1. FeB in Cmcm, No. 63: r²SCAN total magnetic moment 1.9 μB/formula unit
2. FeGeOS in P4/nmm, No. 129: r²SCAN (remark: another spin order may be lower) total magnetic moment 3.93 μB/formula unit
3. Sr$_2$LaRu$_3$O$_9$ in P$\bar{3}$m1, No. 164: vdW-DF-C09 (remark: another spin order may be lower) total magnetic moment 4.12 μB/formula unit
4. LuFe$_2$Si$_2$ in I4/mmm, No. 139: GGA-PBEsol (remark: the magnetic order is undecided) total magnetic moment 0.00 μB/formula unit
5. TbFeO3 in Pnma: HSE06+D3 (remark: in its own antiferromagnetic order; 4f moments left out) total magnetic moment 0.00 μB/formula unit
6. CuNbO$_3$ in C2/m, No. 12: vdW-DF-cx total magnetic moment 0.00 μB/formula unit
7. ScHf$_5$N$_6$ in R$\bar{3}$m, No. 166: r²SCAN total magnetic moment 0.00 μB/formula unit
8. Y$_{16}$Mg$_3$Ni$_4$Al in R3m, No. 160: r²SCAN (remark: the magnetic order is undecided) total magnetic moment 1.00 μB/formula unit
9. Co7As4 in Amm2: r²SCAN total magnetic moment 0.46 μB/formula unit
10. Zn$_2$TeSe in P$\bar{4}$m2, No. 115: r²SCAN total magnetic moment 0.00 μB/formula unit
11. YbLu$_3$Co$_8$ in P$\bar{4}$m2, No. 115: GGA-PBEsol (remark: doubtful; another spin order may be lower) total magnetic moment 8.24 μB/formula unit
12. KNa(N$_3$)$_2$ in P4/nbm, No. 125: r²SCAN total magnetic moment 0.00 μB/formula unit